Calculated properties

compound & symmetry & functional & result \\
\hline
Zr$_{4}$InPN$_{2}$ & No. 187 & r²SCAN & per-atom electron population of the occupied P(3p) states 3.8; normalized first moment of the occupied P 3p projected density of states about E$_{F}$ -3.60 eV; per-atom electron population of the occupied N(2p) states 4.1; normalized first moment of the occupied N 2p projected density of states about E$_{F}$ -5.37 eV \\
Zr$_{6}$GaSn & No. 200 & r²SCAN & per-atom electron population of the occupied Zr(4d) states 3.1; normalized first moment of the occupied Zr 4d projected density of states about E$_{F}$ -1.50 eV; per-atom electron population of the occupied Ga(4s) states 1.2; normalized first moment of the occupied Ga 4s projected density of states about E$_{F}$ -6.71 eV; per-atom electron population of the occupied Ga(4p) states 2.6; normalized first moment of the occupied Ga 4p projected density of states about E$_{F}$ -2.20 eV \\
SrHgSn & P63mc & r²SCAN & per-atom electron population of the occupied Hg(5d) states 9.9; normalized first moment of the occupied Hg 5d projected density of states about E$_{F}$ -8.08 eV; per-atom electron population of the occupied Sn(5s) states 1.7; normalized first moment of the occupied Sn 5s projected density of states about E$_{F}$ -7.68 eV; per-atom electron population of the occupied Sn(5p) states 3.9; normalized first moment of the occupied Sn 5p projected density of states about E$_{F}$ -2.33 eV \\
BaCdSbI & No. 166 & r2SCAN+rVV10 & per-atom electron population of the occupied Sb(5p) states 4.7; occupied Sb 5p band centre relative to the VBM -1.76 eV; per-atom electron population of the occupied I(5p) states 5.7; occupied I 5p band centre relative to the VBM -2.56 eV \\
NiCu & No. 59 & r²SCAN & per-atom electron population of the occupied Ni(3d) states 8.9; normalized first moment of the occupied Ni 3d projected density of states about E$_{F}$ -1.93 eV; per-atom electron population of the occupied Cu(3d) states 9.8; normalized first moment of the occupied Cu 3d projected density of states about E$_{F}$ -3.02 eV \\
Ti$_{4}$Ta$_{2}$Sn$_{3}$C$_{3}$ & No. 15 & r²SCAN & per-atom electron population of the occupied Ti(3d) states 2.9; normalized first moment of the occupied Ti 3d projected density of states about E$_{F}$ -2.68 eV; per-atom electron population of the occupied Ta(5d) states 4.0; normalized first moment of the occupied Ta 5d projected density of states about E$_{F}$ -3.51 eV; per-atom electron population of the occupied Sn(5s) states 1.4; normalized first moment of the occupied Sn 5s projected density of states about E$_{F}$ -8.08 eV \\
La$_{4}$Pd$_{5}$Au$_{2}$ & No. 10 & r²SCAN & per-atom electron population of the occupied Au(5d) states 9.6; normalized first moment of the occupied Au 5d projected density of states about E$_{F}$ -4.95 eV \\
Bi$_{7}$Fe$_{3}$Ti$_{3}$O$_{21}$ & No. 8 & r2SCAN+U & per-atom electron population of the occupied Ti(3d) states 1.9; occupied Ti 3d band centre relative to the VBM -3.55 eV; per-atom electron population of the occupied O(2p) states 5.0; occupied O 2p band centre relative to the VBM -2.87 eV \\
La2Cu15Ag2 & R-3m & r²SCAN & per-atom electron population of the occupied La(5d) states 2.4; normalized first moment of the occupied La 5d projected density of states about E$_{F}$ -2.88 eV; per-atom electron population of the occupied La(4f) states 0.2; normalized first moment of the occupied La 4f projected density of states about E$_{F}$ -2.40 eV; per-atom electron population of the occupied Cu(3d) states 9.8; normalized first moment of the occupied Cu 3d projected density of states about E$_{F}$ -3.11 eV \\
RaRe2O8 & P-3m1 & r2SCAN+rVV10 & per-atom electron population of the occupied Re(5d) states 3.9; occupied Re 5d band centre relative to the VBM -3.91 eV; per-atom electron population of the occupied O(2p) states 4.8; occupied O 2p band centre relative to the VBM -1.73 eV \\
Gd$_{6}$CoTe$_{2}$ & No. 189 & r2SCAN+rVV10 & per-atom electron population of the occupied Gd(5d) states 2.3; normalized first moment of the occupied Gd 5d projected density of states about E$_{F}$ -1.87 eV; per-atom electron population of the occupied Gd(4f) states 7.0; normalized first moment of the occupied Gd 4f projected density of states about E$_{F}$ -5.63 eV; per-atom electron population of the occupied Co(3d) states 7.8; normalized first moment of the occupied Co 3d projected density of states about E$_{F}$ -1.86 eV \\
C$_{12}$H$_{4}$B$_{2}$Br$_{2}$Cl$_{4}$ & No. 15 & r2SCAN+rVV10 & per-atom electron population of the occupied Cl(3p) states 5.1; occupied Cl 3p band centre relative to the VBM -3.01 eV \\
C$_{20}$H$_{6}$F$_{10}$N$_{2}$ & No. 2 & r2SCAN+rVV10 & per-atom electron population of the occupied F(2p) states 5.2; occupied F 2p band centre relative to the VBM -6.78 eV \\
Mg6ZnAl & P-6m2 & r²SCAN & per-atom electron population of the occupied Zn(3d) states 10; normalized first moment of the occupied Zn 3d projected density of states about E$_{F}$ -7.47 eV; per-atom electron population of the occupied Al(3p) states 3.7; normalized first moment of the occupied Al 3p projected density of states about E$_{F}$ -2.77 eV \\
BaCaCdBr6 & P-31c & r2SCAN+rVV10 & per-atom electron population of the occupied Ba(5p) states 6.0; occupied Ba 5p band centre relative to the VBM -11.11 eV; per-atom electron population of the occupied Cd(4d) states 10; occupied Cd 4d band centre relative to the VBM -6.73 eV; per-atom electron population of the occupied Br(4p) states 5.7; occupied Br 4p band centre relative to the VBM -0.98 eV \\
YZnGe$_{2}$ & No. 139 & r²SCAN & per-atom electron population of the occupied Ge(4p) states 3.0; normalized first moment of the occupied Ge 4p projected density of states about E$_{F}$ -2.62 eV \\
MnZrV$_{2}$O$_{6}$ & No. 1 & r2SCAN+U & per-atom electron population of the occupied O(2p) states 5.0; occupied O 2p band centre relative to the VBM -4.43 eV \\
Sc5MgIr4 & P4/mmm & r²SCAN & per-atom electron population of the occupied Sc(3d) states 1.9; normalized first moment of the occupied Sc 3d projected density of states about E$_{F}$ -2.86 eV; per-atom electron population of the occupied Ir(5d) states 8.1; normalized first moment of the occupied Ir 5d projected density of states about E$_{F}$ -3.30 eV \\
TlSrPO$_{4}$ & No. 11 & r2SCAN+rVV10 & per-atom electron population of the occupied O(2p) states 5.1; occupied O 2p band centre relative to the VBM -2.07 eV \\
BaSi(BO$_{3}$)$_{2}$ & No. 148 & r²SCAN & per-atom electron population of the occupied O(2p) states 5.1; occupied O 2p band centre relative to the VBM -3.00 eV \\
BaSr$_{3}$Pt & No. 36 & r2SCAN+rVV10 & per-atom electron population of the occupied Ba(5p) states 6.0; normalized first moment of the occupied Ba 5p projected density of states about E$_{F}$ -14.55 eV; per-atom electron population of the occupied Pt(5d) states 9.6; normalized first moment of the occupied Pt 5d projected density of states about E$_{F}$ -3.17 eV \\
BaMgAg2 & R3m & r²SCAN & per-atom electron population of the occupied Ba(5p) states 6.0; normalized first moment of the occupied Ba 5p projected density of states about E$_{F}$ -14.55 eV; per-atom electron population of the occupied Ag(4d) states 9.9; normalized first moment of the occupied Ag 4d projected density of states about E$_{F}$ -5.01 eV \\
C$_{4}$H$_{18}$N$_{2}$O$_{9}$P$_{2}$Zn & No. 2 & r2SCAN+rVV10 & per-atom electron population of the occupied C(2p) states 3.0; occupied C 2p band centre relative to the VBM -4.83 eV; per-atom electron population of the occupied P(3p) states 1.1; occupied P 3p band centre relative to the VBM -4.95 eV; per-atom electron population of the occupied O(2p) states 5.1; occupied O 2p band centre relative to the VBM -2.83 eV \\
HfZr2Sb3 & Cmcm & r²SCAN & per-atom electron population of the occupied Sb(5p) states 3.5; normalized first moment of the occupied Sb 5p projected density of states about E$_{F}$ -3.00 eV \\
Ba$_{4}$CaSb$_{3}$O$_{12}$ & No. 229 & r²SCAN & per-atom electron population of the occupied O(2p) states 5.1; normalized first moment of the occupied O 2p projected density of states about E$_{F}$ -5.06 eV \\
ScHfIrPt & F-43m & r²SCAN & per-atom electron population of the occupied Sc(3d) states 1.8; normalized first moment of the occupied Sc 3d projected density of states about E$_{F}$ -3.29 eV; per-atom electron population of the occupied Hf(5d) states 2.9; normalized first moment of the occupied Hf 5d projected density of states about E$_{F}$ -3.56 eV; per-atom electron population of the occupied Ir(5d) states 8.0; normalized first moment of the occupied Ir 5d projected density of states about E$_{F}$ -3.28 eV \\
La$_{2}$Rh$_{5}$Cu$_{2}$Sb & No. 127 & r²SCAN & per-atom electron population of the occupied La(5d) states 2.3; normalized first moment of the occupied La 5d projected density of states about E$_{F}$ -2.80 eV; per-atom electron population of the occupied La(4f) states 0.3; normalized first moment of the occupied La 4f projected density of states about E$_{F}$ -1.78 eV; per-atom electron population of the occupied Rh(4d) states 8.4; normalized first moment of the occupied Rh 4d projected density of states about E$_{F}$ -2.01 eV \\
MgCuAl2 & Cmcm & r²SCAN & per-atom electron population of the occupied Cu(3d) states 9.7; normalized first moment of the occupied Cu 3d projected density of states about E$_{F}$ -4.13 eV; per-atom electron population of the occupied Al(3p) states 2.7; normalized first moment of the occupied Al 3p projected density of states about E$_{F}$ -3.51 eV \\
NiIr$_{3}$Sb$_{8}$ & No. 10 & r²SCAN & per-atom electron population of the occupied Sb(5p) states 3.2; normalized first moment of the occupied Sb 5p projected density of states about E$_{F}$ -3.27 eV \\
CaFeV(P$_{2}$O$_{7}$)$_{2}$ & No. 1 & r2SCAN+U & per-atom electron population of the occupied Fe(3d) states 5.6; occupied Fe 3d band centre relative to the VBM -7.27 eV; per-atom electron population of the occupied V(3d) states 3.0; occupied V 3d band centre relative to the VBM -2.17 eV; per-atom electron population of the occupied P(3p) states 1.1; occupied P 3p band centre relative to the VBM -6.84 eV \\
HfTa$_{2}$Se$_{4}$S$_{2}$ & No. 6 & r2SCAN+rVV10 & per-atom electron population of the occupied Hf(5d) states 2.7; per-atom electron population of the occupied Ta(5d) states 3.8; per-atom electron population of the occupied Se(4p) states 4.3; normalized first moment of the occupied Se 4p projected density of states about E$_{F}$ -2.99 eV; per-atom electron population of the occupied S(3p) states 4.5; normalized first moment of the occupied S 3p projected density of states about E$_{F}$ -3.27 eV \\
ordered LaPd$_{2}$Ge$_{0.5}$Si$_{1.5}$ & No. 115 & r²SCAN & per-atom electron population of the occupied Ge(4s) states 1.4; normalized first moment of the occupied Ge 4s projected density of states about E$_{F}$ -8.86 eV; per-atom electron population of the occupied Ge(4p) states 2.7; normalized first moment of the occupied Ge 4p projected density of states about E$_{F}$ -3.36 eV; per-atom electron population of the occupied Si(3p) states 2.8; normalized first moment of the occupied Si 3p projected density of states about E$_{F}$ -3.16 eV \\